Simulation summary

Within r2SCAN, orthorhombic PtNi₂Rb₂S₄ (Fmmm) is found to have an E_coh with spin-orbit coupling of 3.91 eV/atom.

rhombohedral IrLi₂Cl₆ (R3̄) was studied in r2SCAN+rVV10, where its E_coh with spin-orbit coupling equals 3.32 eV/atom.

monoclinic C₃H₁₈N₉O₈Ta (Pc) was studied in r2SCAN+rVV10, where its E_coh with spin-orbit coupling equals 4.11 eV/atom.

Within r2SCAN, orthorhombic Hf₂CuLaN₄ (Cmcm) is found to have an E_coh with spin-orbit coupling of 6.38 eV/atom.

trigonal RbTaP₂O₈ (P3̄) was studied in r2SCAN, where its E_coh with spin-orbit coupling equals 5.82 eV/atom.

Within r2SCAN, KNaTa2O6 (P4/mmm) is found to have an E_coh with spin-orbit coupling of 6.30 eV/atom.

Na5IrO6 (C2/m) was studied in r2SCAN, where its E_coh with spin-orbit coupling equals 3.84 eV/atom.

triclinic TaNaRb₂S₄ (P1̄) was studied in r2SCAN+rVV10, where its E_coh with spin-orbit coupling equals 4.31 eV/atom.

Within r2SCAN+rVV10, Rb5TaS4F2 (Amm2) is found to have an E_coh with spin-orbit coupling of 4.07 eV/atom.

hexagonal Os₂Mg₄LiH₁₃ (P6₃/mmc) was studied in r2SCAN, where its E_coh with spin-orbit coupling equals 3.12 eV/atom.

monoclinic HfPN₃ (C2/c) was studied in r2SCAN, where its E_coh with spin-orbit coupling equals 5.99 eV/atom.

C15H15Hf (P63/m) was studied in r2SCAN+rVV10, where its E_coh with spin-orbit coupling equals 5.09 eV/atom.

C16H26Cl2N4O4Pt (P-1) was studied in r2SCAN+rVV10, where its E_coh with spin-orbit coupling equals 4.39 eV/atom.

Within r2SCAN+rVV10, rhombohedral PtRb₄P₂ (R3̄m) is found to have an E_coh with spin-orbit coupling of 2.75 eV/atom.